SrPtCu4 (space group P-6m2); PBEsol; electronic density of states near the Fermi level (within about 0.2 eV) 0.276 states/eV per atom; shear modulus (VRH average) 47.25 GPa; Hill Young's modulus E_H 124.5 GPa; elastic tensor component C11 157.7 GPa; elastic tensor component C12 78.67 GPa; elastic tensor component C13 86.37 GPa
Hf6In2N(0001) surface (space group P-3m1), film thickness 15.3 Å; r2SCAN+SOC; electronic density of states near the Fermi level (within about 0.2 eV) 1.026 states/eV per atom
Mg5Rh4Pt(110) surface (space group P4/mmm), film thickness 4.4 Å; PBEsol; electronic density of states near the Fermi level (within about 0.2 eV) 1.347 states/eV per atom
Ag3CuPd2Sn2 (space group Amm2); LDA; electronic density of states near the Fermi level (within about 0.2 eV) 0.356 states/eV per atom